Simulation summary

Formula  Space group  Method  Result
hexagonal YPdPtAl  P6_3mc  r2SCAN  elastic constant C11 195 GPa; elastic constant C12 114 GPa; elastic constant C13 86.6 GPa; elastic constant C33 169 GPa; elastic constant C44 46.5 GPa
orthorhombic NbWMo2B4  Amm2  r2SCAN  elastic constant C44 229 GPa; elastic constant C55 209 GPa; elastic constant C66 260 GPa
monoclinic Y8NiAu2  C2/m  r2SCAN  elastic constant C11 83.3 GPa; elastic constant C12 36.7 GPa; elastic constant C13 45.4 GPa; elastic constant C22 96.1 GPa; elastic constant C23 41.9 GPa; elastic constant C33 83.2 GPa
rhombohedral Sr8CaP6  R-3  r²SCAN+rVV10  elastic constant C11 75.5 GPa; elastic constant C12 37.4 GPa; elastic constant C13 32.8 GPa; elastic constant C33 40.4 GPa; elastic constant C44 33.5 GPa; elastic constant C14 0.0 GPa
monoclinic Mg8Ir2Zn  C2/m  r2SCAN  elastic constant C46 4.7 GPa
tetragonal Mn2Pd9Sb  P4/mmm  r2SCAN  elastic constant C11 205 GPa; elastic constant C12 139 GPa; elastic constant C13 143 GPa; elastic constant C33 198 GPa; elastic constant C44 76.4 GPa; elastic constant C66 71.0 GPa
triclinic Li8TaO6  P-1  r2SCAN  elastic constant C24 -1.7 GPa; elastic constant C25 -19.4 GPa; elastic constant C26 -4.6 GPa; elastic constant C34 2.6 GPa; elastic constant C35 -12.2 GPa; elastic constant C36 3.4 GPa
Cd2Ru2O7  Fd-3m  r2SCAN  elastic constant C11 287 GPa; elastic constant C12 128 GPa; elastic constant C44 97.0 GPa
C10H9NO5S  P-1  r²SCAN+rVV10  elastic constant C44 2.2 GPa; elastic constant C55 5.7 GPa; elastic constant C66 6.7 GPa; elastic constant C14 -1.7 GPa; elastic constant C15 -1.6 GPa; elastic constant C16 1.8 GPa
monoclinic Sc2AuSn  P2_1/m  r2SCAN  elastic constant C11 157 GPa; elastic constant C12 56.8 GPa; elastic constant C13 62.8 GPa; elastic constant C22 160 GPa; elastic constant C23 78.9 GPa; elastic constant C33 97.5 GPa
monoclinic LaScGe2O7  C2  r2SCAN  elastic constant C11 259 GPa; elastic constant C12 83.6 GPa; elastic constant C13 105 GPa; elastic constant C22 152 GPa; elastic constant C23 104 GPa; elastic constant C33 184 GPa
orthorhombic Ba2Ru4Ge3As  Amm2  r2SCAN  elastic constant C44 47.0 GPa; elastic constant C55 46.9 GPa; elastic constant C66 53.8 GPa
monoclinic Ba6PN2  C2/m  r²SCAN+rVV10  elastic constant C46 4.7 GPa
NbV4Ni4P4  I4/m  r2SCAN  elastic constant C16 -8.8 GPa
monoclinic Ta5Ni  C2/m  r2SCAN  elastic constant C44 71.1 GPa; elastic constant C55 70.8 GPa; elastic constant C66 66.8 GPa; elastic constant C15 -9.7 GPa; elastic constant C25 14.4 GPa; elastic constant C35 8.6 GPa
orthorhombic Hf2Zn3Al  Pmm2  r2SCAN  elastic constant C44 89.0 GPa; elastic constant C55 102 GPa; elastic constant C66 102 GPa